Computed values

When Ba3Mo2O6N2 (space group R-3m) is calculated with HSE06, the electronic part of the relative permittivity (εel) is 3.78, the refractive index (RI) is 1.95, the birefringence is 0.129, the normal-incidence reflectivity from ε∞ is 0.103 and the electronic polarizability is 25.5 Å³ per formula unit.
We ran r2SCAN on Y2Ru4Ge3P (space group P4mm) and found that its Y-4d N(EF) per eV per Y atom is 0.54, its Ru-4d N(EF) per eV per Ru atom is 0.56, its Ge-4s N(EF) per eV per Ge atom is 0.027, its Ge-4p N(EF) per eV per Ge atom is 0.15 and its P-3p N(EF) per eV per P atom is 0.12.
When YCu3O3 (space group Im-3) is calculated with r2SCANh, the calculated lowest direct bandgap is 2.34 eV, the crystallographic density Dx is 5.92 g/cm^3 and the formation energy ΔEcp relative to the most competing phases is 76 meV/atom.
We ran r2SCAN on Li2MnGeSe4 (space group Pmn21) and found that its magnitude of the Mn quadrupole coupling constant is 9.32 MHz, its highest NQR transition frequency for Mn is 2.78 MHz, its zz component of the Ge electric-field-gradient tensor in its principal axis system is -0.56 ×10²¹ V/m², its ηQ(Ge) is 0.59, its magnitude of the Ge quadrupole coupling constant is 2.66 MHz and its highest NQR transition frequency for Ge is 0.430 MHz.
When Ga4Sb2O9 (space group Pbam) is calculated with r2SCAN, the bulk modulus of elasticity is 106 GPa.
When BaAu3Sn (space group I4mm) is calculated with r2SCAN, the width of the energy range where the principal components of Re ε differ in sign is 0.00 eV and the mean interband ε″ (800–2500 nm) is 37.
We ran r2SCAN+U+rVV10 on RbCu2MnCl8 (space group P-1) and found that its E_hull is 58 meV/atom and its crystallographic density Dx is 3.11 g/cm^3.
When RuAsSe (space group P2_1/c) is calculated with r2SCAN, the compression modulus is 149 GPa.
We ran r2SCAN on RuCoZn6 (space group Pmm2) and found that its unit cell dimension a is 4.184 Å, its lattice parameter b is 5.206 Å, its lattice constant c is 4.771 Å, its crystallographic density Dx is 8.826 g/cm^3, its mean nearest-neighbour (NN) spacing is 2.557 Å and its mean separation ⟨d⟩ between ruthenium and its 12 closest neighbors is 2.648 Å.
We ran r2SCAN+rVV10 shifted to the HSE06 gap on Cs3GeSe3 (space group C2/c) and found that its refractive index n (λ → ∞) is 2.14, its electronic part of the relative permittivity (εel) is 4.58, its index of refraction n for 589 nm light is 2.30, its long-wavelength Δn is 0.011, its optical birefringence at 589 nm is 0.098 and its energy at which direct absorption first reaches 1 per micrometre is 2.64 eV.
We ran r2SCAN on Mg2In7 (space group P-31m) and found that its worst-axis ρ0λ is 12.3 ×10⁻¹⁶ Ω m².
When a sheet of NbMoS2Se2 (space group C2/m) (N = 2 layers) is calculated with vdW-DF-cx, the electronic DOS in a window of about ±0.2 eV centered on the Fermi energy is 0.559 states/eV per atom.
We ran r2SCAN+rVV10 on Hf3TeCl7 (space group Cm) and found that its calculated E_gap is 0.49 eV.
When PbZnSbF (space group P4/nmm) is calculated with HSE06, the calculated E_gap is 0.00 eV.
When La on Ca's site in CaMg3(CO3)4 (space group R32) is calculated with r2SCAN with HSE06 band edges (remark: further charges may be stable), the 0–0 transition energy for hole capture starting from charge state -1 is 5.42 eV, the relaxation energy for hole capture in charge state -1 is 1.75 eV, the average vibrational quantum for hole capture by a center of charge -1 is 102 meV, the Huang–Rhys factor (lower bound) for hole capture in the -1 charge state is 17.2, the ΔEb (classical, nonradiative hole capture, q = -1) is 1.91 eV and the free-to-bound emission peak (radiative hole capture, initial q = -1) is 3.66 eV.
When V4W3Ru2 (space group P-3m1) is calculated with r2SCAN, the mean Bader effective charge QB of V is 0.94 e, the mean Bader effective charge QB of W is -0.45 e and the mean Bader effective charge QB of Ru is -1.20 e.